First-principles data

## LaBS3 [C2/m, No. 12]
optB88-vdW results
volume: 19.7 Å³/atom

## FrOH·H2O [Cmc2_1, No. 36]
r2SCAN shifted to the HSE06 gap results
direct-transition absorption onset at α = 1 × 10⁴ cm⁻¹: 5.69 eV
calculated energy difference ΔE (absorption onset minus band gap): 0.20 eV
direct-transition absorption onset at α = 10 × 10⁴ cm⁻¹: 7.10 eV
absorption coefficient at 589 nm from direct transitions: 0.00 per μm
limiting efficiency of a 0.5-micrometre-thick solar cell based on the direct absorption spectrum: 0.0 %